Simulation summary

At the r2SCAN with HSE06 band edges level, interstitial O in IrV3O9 (C2/c) (remark: further charges may be stable) shows an unpaired-spin count for q = -1 of 1 and an unpaired-spin count for q = -2 of 0.00.
At the r2SCAN with HSE06 band edges level, Si substituting for vanadium in AlV3O9 (No. 15) (Wyck. 4e, frac. coords [0, 0.49, 0.25]) (remark: further charges may be stable) shows an unpaired-spin count for q = 0 of 1 and an unpaired-spin count for q = -1 of 0.00.
According to r2SCAN+rVV10 with HSE06 band edges, Al substituting for Mg in SrMg2Bi2 (No. 164) has an unpaired-spin count for q = +1 of 0.00 and an unpaired-spin count for q = 0 of 1.
At the r2SCAN with HSE06 band edges level, Ba on Pt's site in Ba5Pt2O9 (P321) (site 2d at 1/3 2/3 0.9) shows an unpaired-spin count for q = 0 of 0.00, an unpaired-spin count for q = -1 of 1 and an unpaired-spin count for q = -2 of 0.00.
According to r2SCAN+rVV10 with HSE06 band edges, the Se vacancy in Sr2Si2Se5 (No. 14) (Wyck. 4e, frac. coords [0.09, 0.08, 0.94]) (remark: further charges may be stable) has an unpaired-spin count for q = +2 of 0.00, an unpaired-spin count for q = 0 of 0.00, an unpaired-spin count for q = -1 of 1 and an unpaired-spin count for q = -2 of 0.00.
At the r2SCAN with HSE06 band edges level, Si substituting for vanadium in α-Mg2V2O7 (Wyck. 4e, frac. coords [0.19, 0.02, 0.81]) (remark: further charges may be stable) shows an unpaired-spin count for q = 0 of 1 and an unpaired-spin count for q = -1 of 0.00.
At the r2SCAN with HSE06 band edges level, Zr on Y's site in YMo2SbO9 (C2/c) (site 4e at 0 0.67 0.25) (remark: further charges may be stable) shows an unpaired-spin count for q = +1 of 0.00 and an unpaired-spin count for q = 0 of 1.
At the r2SCAN with HSE06 band edges level, a Ga antisite on the S site in CaGa2S4 (No. 70) (Wyckoff position 32h (0.0, 0.34, 0.5)) (remark: further charges may be stable) shows an unpaired-spin count for q = +3 of 0.00, an unpaired-spin count for q = +2 of 1, an unpaired-spin count for q = +1 of 0.00, an unpaired-spin count for q = -1 of 0.00, an unpaired-spin count for q = -2 of 1 and an unpaired-spin count for q = -3 of 0.00.
At the r2SCAN with HSE06 band edges level, Mo substituting for As in NbO(AsO4) (No. 85) (remark: further charges may be stable) shows an unpaired-spin count for q = +1 of 0.00 and an unpaired-spin count for q = 0 of 1.
At the r2SCAN with HSE06 band edges level, Eu substituting for Ba in BaAl4S7 (No. 31) (remark: further charges may be stable) shows an unpaired-spin count for q = +1 of 6 and an unpaired-spin count for q = 0 of 7.
At the r2SCAN with HSE06 band edges level, the O vacancy in Mg6SnO8 (No. 225) (Wyck. 24e, frac. coords [0.24, 0, 0]) (remark: further charges may be stable; The perfect crystal gains by a distortion that a defect or a carrier set off in another calculation, so it is probably unstable at 0 K, and these numbers are for the undistorted form) shows an unpaired-spin count for q = +2 of 0.00, an unpaired-spin count for q = +1 of 1 and an unpaired-spin count for q = 0 of 0.00.
According to r2SCAN with HSE06 band edges, interstitial Pd in BaPd(PO4)2 (No. 12) (remark: further charges may be stable) has an unpaired-spin count for q = +1 of 1 and an unpaired-spin count for q = 0 of 0.00.